Computed values

DFT-r2SCAN run on NaBa4Be2Zr2B6O18ICl2 (space group P4_2nm) finished: maximum longitudinal piezoelectric constant e_33 = 1.47 C/m², maximum longitudinal piezoelectric strain coefficient = 22.4 pC/N, piezoelectric voltage coefficient g_33 along the direction of its maximum = 184.4 mV m/N, maximum shear piezoelectric coefficient = 22.8 pC/N, d_h = 10.6 pC/N, highest piezoelectric coupling k² for thickness-longitudinal vibration = 22.8 %
DFT-r2SCAN run on Zn16Zr15TiN32 (space group Pm) finished: maximum longitudinal piezoelectric constant e_33 = 2.12 C/m², maximum longitudinal piezoelectric strain coefficient = 38.2 pC/N, piezoelectric voltage coefficient g_33 along the direction of its maximum = 163.8 mV m/N, maximum shear piezoelectric coefficient = 44.7 pC/N, d_h = 9.8 pC/N, highest piezoelectric coupling k² for thickness-longitudinal vibration = 17.5 %